Simulation summary

When LaNi₂Ga₂ [I4/mmm, #139] is calculated with r²SCAN, the resistivity times mean free path along worst axis is 20.0 ×10⁻¹⁶ Ω m². When Sr₂CaAl₂Ge₂ [Immm, #71] is calculated with r²SCAN, the resistivity times mean free path along worst axis is 411 ×10⁻¹⁶ Ω m². When Ta₂FeRu₅B₂ [P4/mbm, #127] is calculated with r²SCAN, the resistivity times mean free path along worst axis is 45.1 ×10⁻¹⁶ Ω m². We ran r²SCAN on TaCoNi₂ [Pmmn, #59] and found that its resistivity times mean free path along worst axis is 23.1 ×10⁻¹⁶ Ω m². When Sn₃AsP₂ [I4/mmm, #139] is calculated with r²SCAN, the resistivity times mean free path along worst axis is 10.1 ×10⁻¹⁶ Ω m². When Co₂Ga₅ [P6₃/mmc, #194] is calculated with r²SCAN, the resistivity times mean free path along worst axis is 66.1 ×10⁻¹⁶ Ω m². We ran r2SCAN+rVV10 on Ba₂SrSn₂Sb₄ [C2/m, #12] and found that its resistivity times mean free path along worst axis is 152 ×10⁻¹⁶ Ω m². When CoPt2Cu [R-3m] is calculated with r²SCAN, the resistivity times mean free path along worst axis is 13.1 ×10⁻¹⁶ Ω m² and the spin polarisation of current is 21 %. When ordered CoSe₀.₅S₁.₅ [P-3m1, #164] is calculated with r2SCAN+rVV10, the resistivity times mean free path along worst axis is 21.1 ×10⁻¹⁶ Ω m². We ran r²SCAN on Ag4AuZn4 [I4/mmm] and found that its resistivity times mean free path along worst axis is 9.72 ×10⁻¹⁶ Ω m². We ran r²SCAN on Pt3AgZn6 [P21/m] and found that its resistivity times mean free path along worst axis is 19.7 ×10⁻¹⁶ Ω m². When HfPd₅Si [P4/mmm, #123] is calculated with r²SCAN, the resistivity times mean free path along worst axis is 36.9 ×10⁻¹⁶ Ω m². We ran r2SCAN+rVV10 on La₃SbTe₂ [P-3m1, #164] and found that its resistivity times mean free path along worst axis is 21.2 ×10⁻¹⁶ Ω m². We ran r²SCAN on NbPdGa₂ [P4/mmm, #123] and found that its resistivity times mean free path along worst axis is 12.6 ×10⁻¹⁶ Ω m². When Ag₅(SeO₄)F₂ [Amm2, #38] is calculated with r²SCAN, the resistivity times mean free path along worst axis is 136 ×10⁻¹⁶ Ω m².